Computed values

| formula | space group | method | result |
|---|---|---|---|
| KMnW2O8 | P-1, No. 2 | r2SCAN+U | unit cell volume 374.6 Å³; number of atoms in the cell 24 |
| CaMgP2Se6 | R3, No. 146 | MACE-MPA-0+D3(BJ) (machine-learned potential) | volume of the conventional unit cell (hexagonal axes) 738.9 Å³; number of atoms in the cell 30; volume per atom 24.63 Å³ |
| Sc3InO | Pmmm, No. 47 | MACE-MPA-0 (machine-learned potential) | unit cell volume 91.31 Å³; number of atoms in the cell 5 |
| SrCaPb2Te4 | P4/mmm | r²SCAN | unit cell volume 280.9 Å³; number of formula units Z 1 |
| Ba3ScNbO6Br | P4/nmm, No. 129 | r2SCAN+rVV10 | unit cell volume (24 atoms) 407.0 Å³ |
| Pr2BiO2 | I4/mmm, No. 139 | r²SCAN | volume of the unit cell (10 atoms) 230.7 Å³; volume per atom 23.07 Å³ |
| CuSbS | Pmn21, No. 31 | MACE-MPA-0 (machine-learned potential) | unit cell volume (6 atoms) 118.5 Å³; volume per atom 19.75 Å³ |
| PbSi4C5 | I-4 | GFN1-xTB (tight binding) | unit cell volume (Z = 2) 243.0 Å³ |
| RbNa2As | Pmmn, No. 59 | HSE | cell volume V 254.5 Å³; number of formula units Z 2; volume per atom 31.81 Å³ |
| Nb2CuAg3 | P-6m2 | r²SCAN | unit cell volume 97.64 Å³; number of atoms in the cell 6; volume per atom 16.27 Å³ |
| Cs2Ru4As3P | Amm2, No. 38 | r²SCAN | volume of the unit cell 484.0 Å³; number of formula units Z 2; volume per atom 24.20 Å³ |
| Zr2Ni3 | Fdd2 | r²SCAN | unit cell volume 601.6 Å³; number of atoms in the cell 40 |
| Ti5Ru | Cmmm, No. 65 | GGA-PBEsol | cell volume (Z = 2) 189.0 Å³; volume per atom 15.75 Å³ |
| Fe7Co5NiPt | Amm2, No. 38 | MACE-MPA-0 (machine-learned potential) | unit cell volume (28 atoms) 339.2 Å³ |
| zinc tin nitride (ZnSnN2) | P-6m2, No. 187 | PET-OMAD-S (machine-learned potential) | cell volume V (Z = 1) 51.18 Å³ |
| YSi2NbO8 | I-4 | GGA-PBEsol | cell volume V 237.4 Å³; number of atoms in the cell 24; volume per atom 9.894 Å³ |